{"compound": "TiAl3-type InPd3", "space_group": "I4/mmm", "method": "GGA-PBEsol", "cell volume V (Z = 2) [Å³]": 125.3}
{"compound": "F5NaOY2", "space_group": "#119", "method": "r²SCAN", "cell volume V [Å³]": 235.1, "number of formula units Z": 2, "volume per atom [Å³]": 13.06}
{"compound": "tetragonal cesium superoxide", "space_group": "#139", "method": "GGA-PBEsol", "cell volume V (Z = 2) [Å³]": 133.9}
{"compound": "NiSnO3", "space_group": "R-3", "method": "optPBE-vdW", "cell volume V (hexagonal axes) [Å³]": 346.9, "number of formula units Z": 6}